Simulation summary

Compound, Symmetry, System, Theory, Remark, Work function φ [eV], experiment
Hf₃Nb₂Ga₃, "P6₃/mcm, no. 193", "(0001) surface, Hf₃Ga₃ termination above 2 Nb", r²SCAN, -, 4.2, -
Bi₃IrO₇, "Cmcm, no. 63", "(110) surface, a half-occupied layer of O termination above 3 O", r²SCAN, -, 5.2, -
fluorite-type PtGa₂, -, (331) surface, r²SCAN, -, 4.6, -
RuIrCu, "P4/nmm, no. 129", "(101) surface, 10.4-Å-thick slab", HISS, -, 4.6, -
Dy₂MgSi₂, "P4/mbm, no. 127", (211) surface, r²SCAN, -, 3.6, -
BaYMn₂O₅, "P4/mmm, no. 123", "(100) surface, BaYO₂ termination above Mn₂O₃", r²SCAN, -, 1.3, -
YMn₂B₂, "I4/mmm, no. 139", (103) surface, r²SCAN, -, 3.3, -
Ta2W4PdAu, Pmma, (001) surface, r²SCAN, -, 5.0, -
Sc₂Fe₃Co, "Cmcm, no. 63", (001) surface, r²SCAN, -, 3.0, -
α-MoSi2, I4/mmm, (001) surface, r²SCAN, -, 4.6, MoSi2 (I4/mmm): work function 4.73 eV
La₂Pd₄Pt₂B, "I4/mmm, no. 139", "(001) surface, La₂Pt₂ termination above Pd₄B", r²SCAN, -, 3.2, -
NiAs-type PtBi, P63/mmc, (10-10) surface, r²SCAN, -, 4.2, -
Li₂Sm₂Ge₃, "Cmcm, no. 63", "(001) surface, LiGe termination above Sm₂Ge", r²SCAN, -, 3.6, -
Sr₃CrN₃, "P6₃/m, no. 176", "(10-10) surface, non-spin-polarized", r²SCAN, -, 2.6, -
Ba₃IrO₆, "C2/m, no. 12", "(010) surface, 9.0-Å-thick slab", PBEsol, not the ground state; doubtful: the cell isn't fully relaxed, 3.8, -
Zr₃Si, "P4₂/n, no. 86", (111) surface, PBEsol, -, 3.6, -